Computed values

[r2SCAN+U] Y2V2O7 (P-1), at 600 K: 50% quantile of the κ_L-weighted phonon frequency distribution = 59 1/cm, 90% quantile of the κ_L-weighted phonon frequency distribution = 175 1/cm
[r2SCAN meta-GGA] Co0.65B0.25Fe0.05P0.05 glass (remark: a learned potential made the glass): vibrational specific heat (harmonic, T = 100 K) = 0.221 J/(g K), vibrational specific heat (harmonic, T = 150 K) = 0.324 J/(g K), vibrational specific heat (harmonic, T = 200 K) = 0.389 J/(g K), vibrational specific heat (harmonic, T = 250 K) = 0.432 J/(g K), vibrational specific heat (harmonic, T = 300 K) = 0.461 J/(g K), vibrational specific heat (harmonic, T = 400 K) = 0.495 J/(g K)
[r2SCAN+U] orthorhombic MnFe(PO4)2 (Pmn21), 600 K: lattice contribution to the thermal conductivity parallel to a = 2.8 W/m-K, lattice thermal conductivity along the b axis = 2.4 W/m-K, lattice thermal conductivity along [001] = 2.4 W/m-K
[r2SCAN with HSE06 band edges] PdSO4 (C2/c), interstitial H, in the growth that favours it most: defect formation energy of the +1 charge state for E_F at the valence band edge = -0.18 eV, defect formation energy of the 0 charge state for E_F at the valence band edge = 1.78 eV, defect formation energy of the -1 charge state for E_F at the valence band edge = 4.46 eV
[r2SCAN+U] rhombohedral MgZn2Cr3O8 (R-3m): bulk resistivity times mean free path along the axis where the product is largest = 131 ×10⁻¹⁶ Ω m², charge-current spin polarization P_j = 100 %
[HSE06 + SOC] interface of Ga0.375Al0.625N with Ga0.5625Al0.4375N on GaN(0001) (remark: this method failed a lab check: barrier for holes): valence-band edge of the first layer above that of the second layer = -0.055 eV
[DD-r2SCANH] rhombohedral BaCaS2 (R-3m), (0001) biaxial strain, ε_∥ = +1.6%, ε_⊥ = 0: calculated minimum direct band gap = 4.359 eV
[HSE06 hybrid DFT] orthorhombic CaMgB14 (Imma), vacant B site, Wyckoff position 8h (0, 0.14, 0.38): trap level E_t − E_v (+2/+3) = 0.33 eV, trap depth E_c − E_t (+2/+3) = 1.44 eV, trap level E_t − E_v (+1/+2) = 0.60 eV, trap depth E_c − E_t (+1/+2) = 1.18 eV, trap level E_t − E_v (0/+1) = 0.97 eV, trap depth E_c − E_t (0/+1) = 0.80 eV
[r2SCAN+rVV10] monoclinic Na2TbDyTe4 (P2/m) (remark: 4f levels left out): energy above the convex hull = 0.0 meV atom⁻¹, crystallographic density D_x = 5.87 g/cm3, spin-orbit-corrected formation energy per atom = -1.557 eV atom⁻¹
[r2SCAN meta-GGA] triclinic LiTaO3 (P-1): energy above the convex hull = 63 meV atom⁻¹, cohesive energy = 6.49 eV atom⁻¹, crystallographic density D_x = 6.39 g/cm3, spin-orbit-corrected formation energy per atom = -2.881 eV atom⁻¹; vs expt.: LiTaO3 (hexagonal, R3c): formation enthalpy = -1419.2 kJ/mol (298 K); LiTaO3 (trigonal, R3c): density = 7.45 g/cm³ (single crystal, 298 K)
[r2SCAN meta-GGA] trigonal Ni13ZnGe8 (P3121): V_zz at the Zn nucleus = -4.22 ×10²¹ V/m², η_Q(Zn) = 0.05, Zn quadrupolar coupling constant C_Q (absolute value) = 12.4 MHz, highest Zn NQR frequency = 3.73 MHz
[r2SCAN meta-GGA] SrAu4In6 (I-42m): DOS at E_F = 0.42 per eV per atom
[r2SCAN+rVV10] triclinic C4H10N8O6Sr (P-1): elastic modulus c24 = -10.5 GPa, elastic modulus c25 = 4.6 GPa, elastic modulus c26 = -21.1 GPa, elastic modulus c34 = -21.0 GPa, elastic modulus c35 = 3.9 GPa, elastic modulus c36 = -3.2 GPa
[r2SCAN+rVV10] Pna21 ZnCl2(010) on F-43m BN(110): W_sep = 0.45 J/m², closest atomic contact across the interface = 2.02 Å, interface dipole barrier = 0.56 eV
[r2SCAN meta-GGA] hexagonal BaPd3Cu2 (P6/mmm): unscreened Drude plasma energy = 3.36 eV, lowest of the three principal unscreened plasma energies = 3.03 eV, lowest bulk plasmon energy = 7.62 eV, solar-weighted absorptance of an optically thick sample = 46 %, visible light transmission (VLT) through a 10 nm film = 21 %, bandwidth of hyperbolic dispersion = 0.00 eV
[r2SCAN+rVV10] RbAgGa2Cl8 (P-3): ab-plane hole mass = 7.4 m_0, m_h* along c = 8.5 m_0
[r2SCAN meta-GGA] rhombohedral In3AlAs3N (R3m): crystallographic density D_x = 5.394 g/cm3, mean NN distance = 2.359 Å, length of lattice vector a = 4.050 Å, c-axis length = 39.67 Å, average distance from the N site to its 4 nearest neighbors = 2.267 Å
[r2SCAN with HSE06 band edges] alpha-SrSiO3, Li atom occupying a Sr lattice site, crystallographic site 8f, atomic coordinates (0.09, 0.24, 0.5) (remark: further charges may be stable): emission bandwidth at room temperature for electron capture by a center of charge 0 = 0.79 eV
[HSE06 + SOC] cubic Be3N2, valence-band holes: absolute Seebeck coefficient S(T = 300 K) at doping level N = 1e+18 cm⁻³ = 643 μV/K, absolute Seebeck coefficient S(T = 300 K) at doping level N = 1e+19 cm⁻³ = 445 μV/K, absolute Seebeck coefficient S(T = 300 K) at doping level N = 1e+20 cm⁻³ = 251 μV/K, absolute Seebeck coefficient S(T = 300 K) at doping level N = 1e+21 cm⁻³ = 87 μV/K
[r2SCAN meta-GGA] Al3B2As5 (R3m): volume per atom = 19 Å³ per atom
[r2SCAN-L] monoclinic Mg4Ta6Mo6Zn2C9 (C2/m): magnetization M = 0.0 μB/atom
[PET-MAD-S 1.6+D3(BJ) (machine-learned potential)] trigonal MgZrTeO6 (P312), +3% equibiaxial strain in (11-20): min. optical phonon freq. at Γ (imag. as negative) = 70.94 1/cm
[r2SCAN meta-GGA] tetragonal Bi2AuO5 (P4/ncc): Bi 6s PDOS at E_F (states/eV/Bi atom) = 0.29, Bi 6p PDOS at E_F (states/eV/Bi atom) = 0.030, Au 5d PDOS at E_F (states/eV/Au atom) = 0.30, O 2p PDOS at E_F (states/eV/O atom) = 0.49
[r2SCAN meta-GGA] tetragonal Sr2Pd4AgGa3 (P-4m2): V_zz at the Sr nucleus = 1.28 ×10²¹ V/m², η_Q(Sr) = 0.94, Sr quadrupolar coupling constant C_Q (absolute value) = 9.47 MHz, highest Sr NQR frequency = 1.46 MHz, V_zz at the Ag nucleus = 3.64 ×10²¹ V/m², η_Q(Ag) = 0.00
[SevenNet-l3i5 (machine-learned potential)] monoclinic Rh2Co3Ni (C2/m), +2% [001] uniaxial strain: volume per atom = 12 Å³ per atom
[r2SCAN meta-GGA] γ-MgH2, Pca2₁ before geometry optimization (remark: doubtful): mean linear thermal expansivity at room temperature = 6.672 ppm/K, Grüneisen parameter at room temperature = 0.544
[r2SCAN+rVV10] triclinic C26H28O2S4 (P-1): bandgap pressure coefficient α_P = -59.5 meV/GPa, calculated dE_g/d ln V = 0.71 eV, calculated V(∂E_g^dir/∂V) = 0.71 eV, bulk modulus of elasticity = 12.0 GPa
[r2SCAN+U] double perovskite La2CoTiO6: V_zz at the La nucleus = -10.9 ×10²¹ V/m², η_Q(La) = 0.34, La quadrupolar coupling constant C_Q (absolute value) = 54.4 MHz, highest La NQR frequency = 11.5 MHz, V_zz at the Co nucleus = 10.4 ×10²¹ V/m², η_Q(Co) = 0.30
[r2SCAN+rVV10] tetragonal La5RuTe4 (I4/m): La 5d PDOS at E_F (states/eV/La atom) = 1.20, La 4f PDOS at E_F (states/eV/La atom) = 0.15, Ru 4d PDOS at E_F (states/eV/Ru atom) = 0.41, Te 5s PDOS at E_F (states/eV/Te atom) = 0.005, Te 5p PDOS at E_F (states/eV/Te atom) = 0.096
[PET-OMat-S (machine-learned potential)] monoclinic SrAsH (P21/m), neutral vacant Sr site, 48-atom supercell, elemental reference states: defect formation enthalpy ΔH_f = 4.2 eV
[r2SCAN meta-GGA] Sr2CaTeO6 (P21/c), at 300 K: 50% thermal conductivity accumulation frequency at 100 nm grain size = 63 1/cm, 90% thermal conductivity accumulation frequency at 100 nm grain size = 175 1/cm
[r2SCAN with HSE06 band edges] monoclinic Sr2ScSbO6 (P21/c), vacant Sb site, growth conditions giving the lowest defect formation energy (remark: further charges may be stable): defect formation energy of the -3 charge state for E_F at the valence band edge = 13.69 eV, defect formation energy of the -4 charge state for E_F at the valence band edge = 15.45 eV, defect formation energy of the -5 charge state for E_F at the valence band edge = 17.79 eV